{"formula": "Im-3m Fe(111) on P63/mmc Ti2AlN(0001)", "xc": "r²SCAN+rVV10", "work of separation [J/m²]": 4.33, "shortest distance across [Å]": 2.25, "contact potential [eV]": -1.03}